DFT results

| crystal | space group | functional | result |
|---|---|---|---|
| CaLa2ScSe4 | P2/m | r2SCAN+rVV10 | unscreened Drude ħω_p 4.04 eV; minimum unscreened plasma energy over polarizations 3.87 eV; lowest-energy plasmon 11.22 eV; total solar absorptance of an opaque surface 50 %; VLT (10 nm film) 78 %; hyperbolic bandwidth 0.00 eV |
| Y4Au3Ga | Pmm2, orthorhombic | r2SCAN | unscreened Drude ħω_p 2.99 eV; minimum unscreened plasma energy over polarizations 1.67 eV; lowest-energy plasmon 12.79 eV; plasmonic FOM (−Re ε/Im ε) at 633 nm 0.40; total solar absorptance of an opaque surface 41 %; VLT (10 nm film) 36 % |
| LaScGaAl | F-43m, cubic | r2SCAN | unscreened Drude ħω_p 3.93 eV; lowest-energy plasmon 5.25 eV; interband transition threshold 0.33 eV; plasmonic FOM (−Re ε/Im ε) at 633 nm 0.06; total solar absorptance of an opaque surface 40 %; VLT (10 nm film) 18 % |
| SrRhPF | P4/nmm, tetragonal | r2SCAN | unscreened Drude ħω_p 3.46 eV; minimum unscreened plasma energy over polarizations 0.11 eV; lowest-energy plasmon 13.93 eV; total solar absorptance of an opaque surface 63 %; VLT (10 nm film) 48 %; hyperbolic bandwidth 0.51 eV |
| La2Au6Ge3 | P-62m, hexagonal | r2SCAN | unscreened Drude ħω_p 3.41 eV; minimum unscreened plasma energy over polarizations 2.83 eV; lowest-energy plasmon 11.67 eV; plasmonic FOM (−Re ε/Im ε) at 633 nm 0.14; total solar absorptance of an opaque surface 42 %; VLT (10 nm film) 30 % |
| Ag3TeS3 | P21/m, monoclinic | r2SCAN | unscreened Drude ħω_p 2.29 eV; minimum unscreened plasma energy over polarizations 0.57 eV; lowest-energy plasmon 17.28 eV; total solar absorptance of an opaque surface 62 %; VLT (10 nm film) 41 %; hyperbolic bandwidth 1.07 eV |
| SrPd2B2C | I4/mmm, tetragonal | r2SCAN | unscreened Drude ħω_p 3.80 eV; minimum unscreened plasma energy over polarizations 3.66 eV; total solar absorptance of an opaque surface 53 %; hyperbolic bandwidth 0.00 eV; mean imaginary dielectric constant ε₂ due to interband transitions at wavelengths of 800 to 2500 nm 13 |
| MgTi2 | I4/mmm, tetragonal | r2SCAN | unscreened Drude ħω_p 2.82 eV; minimum unscreened plasma energy over polarizations 2.16 eV; lowest-energy plasmon 12.72 eV; total solar absorptance of an opaque surface 40 %; VLT (10 nm film) 15 %; hyperbolic bandwidth 0.00 eV |